Computed values

compound  symmetry  theory  remark  result
trigonal CdHg2Zn3Se3Te3  P31m, trigonal  r2SCAN  -  cell volume 345.2 Å³; number of formula units Z 1
tetragonal Mn17Co10SnSi8  I4/mmm, tetragonal  r2SCAN  -  unit cell volume (Z = 2) 829.4 Å³
tetragonal CaB12Si  P4/mmm, tetragonal  PBEsol  -  unit cell volume (Z = 1) 140.1 Å³; volume per atom 10.01 Å³
Ca2Pd4InSn  P-3m1  r²SCAN+SOC  -  cell volume V 165.0 Å³; number of formula units Z 1
AlB2-type HfB2  P6/mmm, hexagonal  LDA  -  unit cell volume (Z = 1) 28.66 Å³; volume per atom 9.552 Å³
rhombohedral ordered InP0.5As0.5  R3m, rhombohedral  WC  -  unit cell volume (hexagonal axes, 12 atoms) 327.4 Å³
orthorhombic CaPb2  Pnma, orthorhombic  HISS  -  unit cell volume (24 atoms) 759.5 Å³; volume per atom 31.64 Å³
orthorhombic ScCrO3  Pnma, orthorhombic  r²SCAN+U  -  volume of the unit cell 199.4 Å³; number of atoms in the cell 20; volume per atom 9.970 Å³
orthorhombic CaSi2  Cmmm, orthorhombic  r2SCAN  -  unit-cell volume (Z = 2) 124.2 Å³; volume per atom 20.70 Å³
L12 ZrAl3  -  PBEsol  -  conventional cell volume 67.46 Å³; number of atoms in the cell 4
monoclinic FeCoRhSbAs4  P21/c, monoclinic  r²SCAN+rVV10  -  volume of the unit cell 1056 Å³; number of formula units Z 8
monoclinic TlPbAl3SiO8  Pc, monoclinic  r2SCAN  -  unit cell volume (Z = 2) 406.0 Å³
rhombohedral Ag4Al3GaO8  R-3m, rhombohedral  WC  -  unit-cell volume (hexagonal axes, 48 atoms) 546.2 Å³
Nb4Cu3Rh  Pmmm  PBEsol  -  unit cell volume (Z = 1) 117.3 Å³
AlZrCN  R3m  OFR2  -  volume of the unit cell (hexagonal axes, 12 atoms) 131.2 Å³
orthorhombic AlP  Pbam, orthorhombic  r²SCAN+rVV10  -  unit cell volume 332.2 Å³; number of atoms in the cell 16
Sn(SCN)F  Pnma  r²SCAN+rVV10  -  conventional cell volume (Z = 4) 388.4 Å³
orthorhombic CrSBr  Pmmn, orthorhombic  r²SCAN+rVV10  -  unit cell volume (Z = 2) 133.2 Å³; volume per atom 22.20 Å³
orthorhombic Ag3SCl2  Immm, orthorhombic  SevenNet-l3i5 (machine-learned potential)  doubtful: it relaxed to a cell whose proportions differ from the given one's by over 8%  unit cell volume 249.5 Å³; number of atoms in the cell 12
orthorhombic TiGe2O6  C222, orthorhombic  SevenNet-0 (machine-learned potential)  -  unit-cell volume (Z = 2) 325.5 Å³
hexagonal Hf4MgGaN2  P-6m2, hexagonal  PBEsol  -  conventional cell volume 128.1 Å³; number of atoms in the cell 8; volume per atom 16.01 Å³
Tl4CdHgSi2Te8  P-42m  PET-OMat-S (machine-learned potential)  -  cell volume V 534.9 Å³; number of formula units Z 1
hexagonal HgS  P63mc, hexagonal  r2SCAN  -  conventional cell volume (Z = 4) 209.5 Å³
orthorhombic HfNb3C4  Cmmm, orthorhombic  r2SCAN  -  conventional cell volume 184.3 Å³; number of formula units Z 2
AgIn  C2/m  PBEsol  -  cell volume V 80.78 Å³; number of formula units Z 2
tetragonal BeCdSe2  I-42d, tetragonal  HSE06  -  unit cell volume (16 atoms) 353.7 Å³; volume per atom 22.11 Å³
Cd3HgS2Se2  R-3m  PBEsol  -  conventional cell volume (hexagonal axes, 24 atoms) 510.0 Å³
rhombohedral Zn2InAl3O8  R-3m, rhombohedral  r2SCAN  -  unit cell volume (hexagonal axes) 430.2 Å³; number of formula units Z 3; volume per atom 10.24 Å³
tetragonal Cs2Ni4As3P  P4mm, tetragonal  PBE  -  conventional cell volume 229.0 Å³; number of formula units Z 1
orthorhombic NbWRuNi5  Pmm2, orthorhombic  MACE-MPA-0 (machine-learned potential)  -  volume of the unit cell (Z = 1) 101.5 Å³
orthorhombic Ba2AgO3  Immm, orthorhombic  r2SCAN  -  volume of the unit cell (12 atoms) 218.2 Å³
orthorhombic Ba3SnO  Imma, orthorhombic  r²SCAN+rVV10  -  cell volume 642.8 Å³; number of atoms in the cell 20